Calculated properties

At the PBE0 level, the Hf vacancy neighboring Si incorporated on the Hf sublattice in HZO (HfZrO4) (Pc) (alloy with ordered site occupancy) (remark: Si_Hf–v_Hf(-4) may not be converged; v_Hf can rearrange into a lower defect) shows a binding energy (positive if they attract) (Si_Hf(0) + v_Hf(-4) → Si_Hf–v_Hf(-4)) of 1.32 eV.